{"compound": "Gd3MnGaS7", "space_group": "P6_3, no. 173", "system": "calculated at 300 K", "method": "r2SCAN", "frequency ω at which the normalized cumulative κ_L of 100 nm grains reaches 50% [cm⁻¹]": 39, "frequency ω at which the normalized cumulative κ_L of 100 nm grains reaches 90% [cm⁻¹]": 100}
{"compound": "HgBeTe2", "space_group": "Pna2_1, no. 33", "system": "calculated at 300 K", "method": "r²SCAN+rVV10", "frequency ω at which the normalized cumulative κ_L of 100 nm grains reaches 50% [cm⁻¹]": 26, "frequency ω at which the normalized cumulative κ_L of 100 nm grains reaches 90% [cm⁻¹]": 102}
{"compound": "stibioclaudetite (SbAsO3)", "system": "calculated at 300 K", "method": "r²SCAN+rVV10", "frequency ω at which the normalized cumulative κ_L of 100 nm grains reaches 50% [cm⁻¹]": 51, "frequency ω at which the normalized cumulative κ_L of 100 nm grains reaches 90% [cm⁻¹]": 206}
{"compound": "Sr3Al4O9", "space_group": "P-1", "system": "at 600 K", "method": "r2SCAN", "frequency ω at which the normalized cumulative κ_L of 100 nm grains reaches 50% [cm⁻¹]": 54, "frequency ω at which the normalized cumulative κ_L of 100 nm grains reaches 90% [cm⁻¹]": 331}
{"compound": "NaLiNb2O4", "space_group": "P-3m1, no. 164", "system": "calculated at 600 K", "method": "r2SCAN", "frequency ω at which the normalized cumulative κ_L of 100 nm grains reaches 50% [cm⁻¹]": 176, "frequency ω at which the normalized cumulative κ_L of 100 nm grains reaches 90% [cm⁻¹]": 311}
{"compound": "SrGeSeO6", "space_group": "P312, no. 149", "system": "calculated at 600 K", "method": "r2SCAN", "frequency ω at which the normalized cumulative κ_L of 100 nm grains reaches 50% [cm⁻¹]": 95, "frequency ω at which the normalized cumulative κ_L of 100 nm grains reaches 90% [cm⁻¹]": 322}
{"compound": "CaCuGe2O6", "space_group": "P21/c", "system": "at 300 K", "method": "r2SCAN", "frequency ω at which the normalized cumulative κ_L of 100 nm grains reaches 50% [cm⁻¹]": 71, "frequency ω at which the normalized cumulative κ_L of 100 nm grains reaches 90% [cm⁻¹]": 194}
{"compound": "CaPd(BO3)2", "space_group": "R-3", "system": "at 600 K", "method": "r2SCAN", "frequency ω at which the normalized cumulative κ_L of 100 nm grains reaches 50% [cm⁻¹]": 109, "frequency ω at which the normalized cumulative κ_L of 100 nm grains reaches 90% [cm⁻¹]": 240}